Calculated properties

tetragonal AuPt4Nb5 (P4/mmm, no. 123) | r2SCAN | density of states at the Fermi level with spin-orbit coupling 0.58 per eV per atom
tetragonal Ga6P2As3Sb (P-4m2, no. 115), biaxially strained by +3% in the (001) plane, cell otherwise fixed | r2SCAN | calculated E_gap 0.57 eV
YCu6In6 (Immm) | r2SCAN | minimum Cu–Cu interatomic distance 2.67 angstrom | NN Cu–In separation 2.72 angstrom | NN Y–In separation 3.07 angstrom
Zn2CoO4 (P4122) | r2SCAN+U | conduction-band effective mass 8.10 m_e